crystal & space group & system & method & result \\
\hline
La2 Mg1 N1 Y1 & #123 & - & SevenNet-l3i5 (machine-learned potential) & lowest q = 0 optical phonon frequency ν$_{opt}$ (minus sign if imaginary) -113.1 cm^-1 \\
Br1 F1 O1 Sn2 & #67 & - & DFT-PBEsol & lowest q = 0 optical phonon frequency ν$_{opt}$ (minus sign if imaginary) 38.73 cm^-1; average high-frequency dielectric constant 6.458; long-wavelength index of refraction (isotropic average) 2.541 \\
Au1 Co6 In4 Ni1 & #156 & - & MACE-MPA-0 (machine-learned potential) & lowest q = 0 optical phonon frequency ν$_{opt}$ (minus sign if imaginary) 35.31 cm^-1 \\
kesterite-type Cu$_2$ZnGeTe$_4$ & - & ε_[100] = +2%, uniaxial & vdW-DF3-opt2 & lowest q = 0 optical phonon frequency ν$_{opt}$ (minus sign if imaginary) 49.39 cm^-1 \\